formula; space group; case; theory; remark; result
GaIrSc; No. 187; -; mBEEF; -; V/N 16.5 A^3/atom
NbBO4; I41/amd; -; DFT (r2SCAN); -; computed E_gap 3.10 eV
VMo3Se8; P-6m2; -; r2SCAN+rVV10; -; "average partial charge on vanadium by Bader partitioning 1.36 e; average partial charge on molybdenum by Bader partitioning 1.06 e; average partial charge on selenium by Bader partitioning -0.57 e"
TlCoPuS3; P21/m; -; hybrid DFT (HSE06); -; computed E_gap 1.48 eV
GaAs0.375Sb0.625/Al0.5Ga0.5As0.375Sb0.625 on InP(001); -; -; HSE06 + spin-orbit coupling; -; "conduction band lineup (Al₀.₅Ga₀.₅As₀.₃₇₅Sb₀.₆₂₅ measured from GaAs₀.₃₇₅Sb₀.₆₂₅) 0.464 eV; valence band lineup (GaAs₀.₃₇₅Sb₀.₆₂₅ measured from Al₀.₅Ga₀.₅As₀.₃₇₅Sb₀.₆₂₅) 0.231 eV; computed energy gap of GaAs₀.₃₇₅Sb₀.₆₂₅ 0.648 eV; computed energy gap of Al₀.₅Ga₀.₅As₀.₃₇₅Sb₀.₆₂₅ 1.34 eV"
PtBiSe; No. 198; -; DFT (r2SCAN); -; resistivity ρ at 300 K 46.0 μΩ-cm
(112̄0) SnRhTm surface; No. 189; outermost layer Sn, subsurface 2 Tm; DFT (r2SCAN); -; vacuum work function 3.66 eV
RhBi₂AgO₆; No. 146; at 300 K; DFT (r2SCAN); -; "a-axis lattice thermal conductivity of a single 100 nm grain 1.1 W/(m K); single-grain lattice thermal conductivity κl (b axis, 100 nm grain) 1.1 W/(m K); c-axis lattice thermal conductivity of a single 100 nm grain 0.98 W/(m K)"
Al3O3N; Pnma; electrons; r2SCAN + spin-orbit coupling; -; "S at carrier concentration 1e+18 cm⁻³ and T = 300 K -369 μV K⁻¹; S at carrier concentration 1e+19 cm⁻³ and T = 300 K -182 μV K⁻¹; S at carrier concentration 1e+20 cm⁻³ and T = 300 K -53 μV K⁻¹"
CsGa₃Se₂O₆F₆; No. 186; -; DFT (r2SCAN); -; "rms thermal displacement of O atoms parallel to c at 298 K 0.105 Å; square root of the mean-square displacement (MSD) of O along an axis normal to c at 298 K 0.119 Å; rms thermal displacement of F atoms parallel to c at 298 K 0.135 Å; square root of the mean-square displacement (MSD) of F along an axis normal to c at 298 K 0.105 Å"
WRh6Sn; P4/mmm; -; DFT (r2SCAN); metallic, and in good metals electrons carry most of the heat; "PBEsol Wiedemann-Franz electronic thermal conductivity κel at 300 K 43 W/(m K); Pugh's ratio B/G 1.94; longitudinal wave speed cL 5.74 km/s; transverse sound velocity 3.17 km/s; mean sound speed 3.54 km/s; Debye temperature θD 431 K; glass limit of κ_lat 1.1 W/(m K)"
U₂Rb₃O₅F₂; No. 63; -; r2SCAN+U shifted to the HSE06 gap; -; "RI (long-wavelength limit) 1.82; ion-clamped dielectric constant 3.31; n(589 nm) 1.87; long-wavelength Δn 0.090; birefringence (λ = 589 nm) 0.093; direct optical absorption onset E_onset at 1 μm⁻¹ 2.74 eV"
ZnNi₉As₂; No. 139; -; r2SCAN + spin-orbit coupling; -; "MAE per unit volume 0.32 MJ/m³; magnetic anisotropy energy (MAE) 0.053 meV per magnetic atom"
Li3CuBeS3; Cm; -; AFQMC on cohesion (against r2SCAN); -; cohesive energy correction ΔE_coh from AFQMC 0.04 eV per atom
CoCdCaF₆; No. 163; -; r2SCAN+U; -; "conduction-band density-of-states effective mass 0.55 mₑ; effective DOS Nc (T = 300 K) 1e+19 per cm³; energy separation to the next conduction band of the same spin 0.52 eV; hole DOS effective mass 42 mₑ; hole effective density of states (Nv) at 300 K 6.8e+21 per cm³; VB1–VB2 splitting in the spin channel of the VBM 0.00 eV"
PtRhY₂Si₄; No. 38; -; DFT (r2SCAN); -; "elastic stiffness constant C11 203 GPa; elastic stiffness constant C12 79.0 GPa; elastic stiffness constant C13 126 GPa; elastic stiffness constant C22 188 GPa; elastic stiffness constant C23 108 GPa; elastic stiffness constant C33 219 GPa"